DFT results

## SrGa2S4 in Cccm, (011) surface, ending in 2 S over Ga, from the bulk band edges
r²SCAN results
surface electron affinity (EA): 3.53 eV

## ordered In0.25Al0.75As(100) surface in P-43m, outermost layer Al (out of InAl), subsurface 2 As, from the bulk band edges
HSE06 results
surface electron affinity (EA): 3.95 eV

## NiRhF6(0001) surface in R-3, outermost layer half a plane of Ni, subsurface 3 F, from the bulk band edges
r²SCAN results
surface electron affinity (EA): 8.40 eV

## ScCrS3 in R-3, (0001) surface, ending in Sc over 3 S, from the bulk band edges
HSE06 results
surface electron affinity (EA): 6.03 eV

## BaIn2P2(001) surface in P2_1/m, outermost layer Ba, subsurface In, from the bulk band edges
HSE06 results
surface electron affinity (EA): 2.66 eV

## SbSe2 in C2/m, nanosheet, 4 layers
HSE06+D3 results
surface electron affinity (EA): 3.81 eV

## Li3PO4 in Pnma, (210) surface, ending in Li over O and Li, from the bulk band edges
r²SCAN results
surface electron affinity (EA): -0.40 eV

## Li5La5Si4N12(101) surface in P-4b2, outermost layer Li, subsurface La, N, LiSi (out of LiLaSiN2) and N, from the bulk band edges
HSE06 results
surface electron affinity (EA): 0.64 eV